First-principles data

With DFT (PBEsol), we obtain for CoNiGeSi in P21 a volume of the conventional unit cell of 92.10 Å³ and a number of formula units Z of 2. Calculations on PdMoF6 in R-3 with r2SCAN+U yield a volume of the conventional unit cell (hexagonal axes) of 331.7 Å³ and a number of formula units Z of 3. Calculations on SrMg2F6 in C2/m with DFT (r2SCAN) yield a volume of the conventional unit cell of 252.1 Å³, a number of formula units Z of 2 and a volume per atom of 14.00 Å³. Calculations on InNaSe2 in R-3m with MACE-MPA-0 (machine-learned potential) yield a volume of the conventional unit cell (hexagonal axes) of 295.9 Å³ and a number of atoms in the cell of 12. With DFT (r2SCAN), we obtain for Ge3SnTe4 in Pmmm a volume of the conventional unit cell of 224.3 Å³, a number of formula units Z of 1 and a volume per atom of 28.04 Å³. Calculations on CaScGaC2 in P-4m2 with SevenNet-0 (machine-learned potential) yield a volume of the conventional unit cell (Z = 1) of 81.57 Å³ and a volume per atom of 16.31 Å³. With DFT (PBEsol), we obtain for O5SbTa in Amm2 a volume of the conventional unit cell (Z = 2) of 193.3 Å³ and a volume per atom of 13.81 Å³. With DFT (r2SCAN), we obtain for ordered CoGe0.4Si0.6 in C2/m (remark: doubtful: it relaxed to a cell whose proportions differ from the given one's by over 8%) a volume of the conventional unit cell of 224.3 Å³, a number of atoms in the cell of 20 and a volume per atom of 11.21 Å³. With HSE06+D3, we obtain for CH3SiNO in Pnma a volume of the conventional unit cell of 369.0 Å³ and a number of formula units Z of 4. With DFT (r2SCAN), we obtain for Ca6HfSSe7 in I4mm a volume of the conventional unit cell (Z = 2) of 804.2 Å³. Calculations on strontium pyrovanadate in C2/m with DFT (PBEsol) yield a volume of the conventional unit cell of 357.0 Å³ and a number of atoms in the cell of 22. Calculations on HgMg3Se4 in Amm2 with TM yield a volume of the conventional unit cell of 426.8 Å³ and a number of formula units Z of 2. With r2SCAN+rVV10, we obtain for BiKTi2W5 in P4/nmm a volume of the conventional unit cell of 370.3 Å³ and a number of formula units Z of 2. Calculations on Ba2O12Ti3Zr2 in R-3 with DFT (PBEsol) yield a volume of the conventional unit cell (hexagonal axes) of 716.3 Å³, a number of atoms in the cell of 57 and a volume per atom of 12.57 Å³. With DFT (r2SCAN), we obtain for Br3K2Tl in Immm a volume of the conventional unit cell (Z = 2) of 438.2 Å³. With DFT (r2SCAN), we obtain for LaPdSn in Pnma a volume of the conventional unit cell (Z = 4) of 295.0 Å³. Calculations on MnZnSe2 in P-3m1 with DFT (PBE) yield a volume of the conventional unit cell (4 atoms) of 79.43 Å³. Calculations on BiCuOPd in P4/nmm with hybrid DFT (HSE06) yield a volume of the conventional unit cell (8 atoms) of 150.8 Å³. With DFT (PBEsol), we obtain for Cu2ZnSiS4 in Pmn21 a volume of the conventional unit cell of 280.6 Å³, a number of atoms in the cell of 16 and a volume per atom of 17.54 Å³. Calculations on BLaRh3 in Pm-3m with DFT (PBEsol) yield a volume of the conventional unit cell of 75.30 Å³, a number of atoms in the cell of 5 and a volume per atom of 15.06 Å³. Calculations on GeHfO8Pb2 in Pmmm with DFT (PBEsol) yield a volume of the conventional unit cell of 151.0 Å³ and a number of atoms in the cell of 12. With optB88-vdW, we obtain for Sc2AlP3 in P-6m2 a volume of the conventional unit cell (Z = 1) of 110.6 Å³. With r2SCAN+D4, we obtain for BiCl2I4Sb in Cm a volume of the conventional unit cell of 646.6 Å³ and a number of atoms in the cell of 16. With r2SCAN+U, we obtain for Mg2O3V in Cm a volume of the conventional unit cell (Z = 10) of 573.6 Å³ and a volume per atom of 9.560 Å³.